Simulation summary

MACE-MPA-0 (machine-learned potential) run on Mn3AuZn2 (Cmmm) finished: unit cell volume (12 atoms) = 176.6 Å³, volume per atom = 14.72 Å³
GGA-PBEsol run on AuGeSiP3 (Cm) finished: conventional cell volume (12 atoms) = 236.2 Å³